Computed values

According to r2SCAN+rVV10, the I-42d SiO2(101)/R-3m RbPrSe2(10-14) interface has a smallest cross-interface atomic separation of 2.25 Å.

According to PBEsol, Al2Ga3TlP6 (P3m1) has a bulk elastic modulus of 79 GPa.

At the r2SCAN+D3(BJ)-ATM level, TiNb3S4Se4 (P3m1) (at 4.5 GPa) shows a magnetic moment of 0.21 μB/atom.

According to PBEsol, Pd3Co8 (C2/m) has an enthalpy of formation of 0.08 eV/atom.